Calculated properties

Task: estimate the DFT-r2SCAN result for AgCuAuI2Br2 [C2].
Answer: cell volume V 430.5 Å³ and number of atoms in the cell 14

Task: estimate the r²SCAN+rVV10 result for GdH2Cl [R-3m].
Answer: volume of the unit cell (hexagonal axes, Z = 6) 355.9 Å³

Task: estimate the CHGNet 0.3.0 (machine-learned potential) result for V2Cr2GaSe8 [Imm2, #44].
Answer: cell volume (Z = 2) 559.5 Å³

Task: estimate the DFT-r2SCAN result for BaSnGe [P3m1].
Answer: cell volume 95.94 Å³, number of atoms in the cell 3 and volume per atom 31.98 Å³

Q: What does DFT-PBEsol give for LiIrNiGa [F-43m, #216]?
A: The volume of the conventional unit cell is 192.1 Å³, the number of formula units Z is 4 and the volume per atom is 12.00 Å³.

Q: What does GFN1-xTB (tight binding) give for SiSn [P3m1]?
A: The volume of the unit cell (8 atoms) is 219.6 Å³ and the volume per atom is 27.45 Å³.

Q: What does PW91 give for CdZn3Se4 [Amm2, #38]?
A: The unit-cell volume (16 atoms) is 419.3 Å³ and the volume per atom is 26.21 Å³.

Task: estimate the r²SCAN+rVV10 result for Na2PO3 [P-31m, #162].
Answer: cell volume 140.8 Å³ and number of atoms in the cell 12

Task: estimate the DFT-PBE result for Ge3SSe2 [P-3m1, #164].
Answer: conventional cell volume (6 atoms) 130.8 Å³

Task: estimate the DFT-HSE06 result for In2Ga3N3Sb2 [R3m].
Answer: conventional cell volume (hexagonal axes, Z = 3) 558.2 Å³

Task: estimate the DFT-PBEsol result for Ga3Te2Se2 [C2/m].
Answer: conventional cell volume 326.3 Å³, number of formula units Z 2 and volume per atom 23.30 Å³

Task: estimate the DFT-PBEsol result for CsKPt3Se4 [Fmm2].
Answer: unit cell volume 993.8 Å³ and number of formula units Z 4